DFT results

r²SCAN gives a defect pair of a N-for-O substitution and a Hf-for-Al substitution in rhombohedral lanthanum aluminate (R-3c) a lowest energy found relative to the nearest pair (charge 0, 4.14 Å apart) of 0.31 eV, a lowest energy found relative to the nearest pair (charge 0, 4.34 Å apart) of 0.34 eV and a lowest energy found relative to the nearest pair (charge 0, 4.35 Å apart) of 0.34 eV.